DFT results

BaPb7Zn4S12 (Pm, No. 6)
functional: PBEsol
volume of the unit cell: 577.6 Å³
number of atoms in the cell: 24